[r2SCAN+rVV10] Pb (001) on Ta2Si (101): work of separation = 1.86 J/m², work of adhesion (at most twice the metal's surface energy) = 0.93 J/m², contact angle = 0 degrees, spacing = 2.08 Å
[DFT (r2SCAN)] germanium(IV) sulfide (GeS2) [Fdd2], +3% shear strain between [001] and [010]: lowest optical phonon at the zone centre (negative if imaginary) = 35.21 cm⁻¹, mean electronic relative permittivity = 4.270, long-wavelength refractive index (mean over directions) = 2.067; vs expt.: unstrained GeS2 (orthorhombic, Fdd2): refractive index 2.3 (single crystal, greatest principal value, yellow light)
[DFT (r2SCAN)] VIr2Al8 [Immm]: volume = 14.9 Å³/atom
[DFT (r2SCAN)] MnAgAuAl [F-43m]: interband ε2 (3 eV) = 13, interband ε2 (5 eV) = 6.4
[DFT (r2SCAN)] copper(I) phosphate (Cu3PO4) [P-43m]: states at the Fermi level per eV per atom of its element (Cu 3d) = 0.21, states at the Fermi level per eV per atom of its element (P 3p) = 0.002, states at the Fermi level per eV per atom of its element (O 2p) = 0.040
[hybrid DFT (HSE06)] La3Pt4Ge2 [C2/m], point defect V_La^× (site 2 of 2), 27-atom cell, from the pure elements (remark: doubtful: it includes the strain energy of another functional's geometry): formation energy = 4.54 eV
[r2SCAN+rVV10] C12H12N2O2 [P21/c]: energy above hull = 209 meV/atom, cohesive energy = 5.00 eV/atom, density = 1.52 g/cm³
[hybrid DFT (HSE06)] UNi4In [F-43m]: density of states within about 0.2 eV of the Fermi level = 0.475 states/eV per atom, spin polarisation near the Fermi level = -7.40 %, largest spin moment on one atom = 1.868 μB
[DFT (PBEsol)] chalcopyrite MgSiP2 [I-42d]: shear modulus (Hill average) = 32.04 GPa, Young's modulus (Hill average) = 84.23 GPa, elastic constant C11 = 123.8 GPa, elastic constant C12 = 54.74 GPa, elastic constant C13 = 65.45 GPa, elastic constant C33 = 78.47 GPa
[DFT (r2SCAN)] TaZn3Ga3 [R-3m]: states at the Fermi level per eV per atom of its element (Ta 5d) = 0.31, states at the Fermi level per eV per atom of its element (Zn 3d) = 0.006, states at the Fermi level per eV per atom of its element (Ga 4s) = 0.022, states at the Fermi level per eV per atom of its element (Ga 4p) = 0.21
[dielectric-dependent PBE0] amorphous Si0.6Ta0.4O1.89N0.21/GaN (remark: a learned potential made the glass): calculated insulator gap = 6.298 eV
[DFT (r2SCAN)] YCo2B2C [I4/mmm]: reflectance (450 nm) = 53 %, reflectance (550 nm) = 58 %, reflectance (633 nm) = 57 %, reflectance (650 nm) = 56 %